DFT results

Within B3LYP, As4BeCaGe2 [I-4, no. 82] is found to have an average volume per atom of 25 Å³/atom.
Within vdW-DF3-opt2, MoSi2Ta3 [Fmm2, no. 42] is found to have an average volume per atom of 16 Å³/atom.
Within r²SCAN shifted to the HSE06 gap, CaGaS4Sc [Imma, no. 74] is found to have a computed blueshift of the absorption onset from the bandgap of 1.53 eV, an absorption threshold for vertical transitions at α = 10 μm⁻¹ of 3.38 eV, a linear absorption coefficient (direct transitions, 589 nm) of 0.54 per μm and an ideal solar cell efficiency η (thickness L = 0.5 μm, direct absorption) of 15.9 %.
Within r²SCAN, Al17N3O21 [P1, no. 1] (remark: signs depend on the cell's orientation) is found to have a d23 (SHG) of -0.03 pm/V, a d16 (SHG) of -0.02 pm/V, a d33 (SHG) of -0.01 pm/V and a d14 (SHG) of 0.01 pm/V.